zircon-type HfSiO4, under uniaxial strain of +1.5% in the [001] direction; r2SCAN; lowest q = 0 optical phonon frequency ν_opt (minus sign if imaginary) 145.4 cm⁻¹
HfTiZnIn in P4mm, no. 99, +2.4% biaxial (001) strain at constant perpendicular cell length; PET-OMAD-S (machine-learned potential); lowest q = 0 optical phonon frequency ν_opt (minus sign if imaginary) 88.98 cm⁻¹
SrCa2As2 in P-3m1, no. 164; PET-OMat-S+D3(BJ) (machine-learned potential); lowest q = 0 optical phonon frequency ν_opt (minus sign if imaginary) 98.54 cm⁻¹; orientation-averaged phonon thermal conductivity at 300 K 3.182 W/m-K; κ_L (⊥ c, 300 K) 3.008 W/m-K; κ_L,c(300 K) 3.529 W/m-K; directionally averaged lattice thermal conductivity at 300 K without isotope scattering 3.193 W/m-K
V4Pt in R-3m; PET-MAD-S 1.6 (machine-learned potential); lowest q = 0 optical phonon frequency ν_opt (minus sign if imaginary) 152.3 cm⁻¹
KLi2F3 in Immm, no. 71, +1.6% biaxial (010) strain at constant perpendicular cell length; HSE06; lowest q = 0 optical phonon frequency ν_opt (minus sign if imaginary) 118.3 cm⁻¹
YScSb in P4/nmm; PET-MAD-S 1.6 (machine-learned potential); lowest q = 0 optical phonon frequency ν_opt (minus sign if imaginary) 81.77 cm⁻¹
InGa4AlSb6 in P3m1, no. 156, uniaxial ε_[11-20] = -4.5%, ε_⊥ = 0; r2SCAN; lowest q = 0 optical phonon frequency ν_opt (minus sign if imaginary) 26.84 cm⁻¹
Zn2SeTe in I-42d; PBEsol; lowest q = 0 optical phonon frequency ν_opt (minus sign if imaginary) 59.51 cm⁻¹